- F₆NaSrV in P312, No. 149: r2SCAN+U convex hull distance ΔE_hull 22 meV/atom, D_calc 3.42 g/cm³
- Ag₆InMg in Amm2, No. 38: r2SCAN worst-axis resistivity scaling figure of merit ρ0 × λ 13.5 ×10⁻¹⁶ Ω m²
- Ce₅N₆Nd in C2/m, No. 12: r2SCAN ħω_p 2.81 eV, root mean square (RMS) electron velocity on the Fermi surface 2.36 ×10⁵ m/s, λ × ρ0 21.1 ×10⁻¹⁶ Ω m², lowest plasma frequency ωp 2.65 eV, largest principal plasma frequency 2.91 eV, ρ × λ (best axis) 20.1 ×10⁻¹⁶ Ω m²
- Cd₂HgSe₃ in Cc, No. 9, Se_Hg: r2SCAN+rVV10 with HSE06 band edges (remark: further charges may be stable) N_unpaired (q = +2) 0.00, N_unpaired (q = +1) 1, N_unpaired (q = 0) 0.00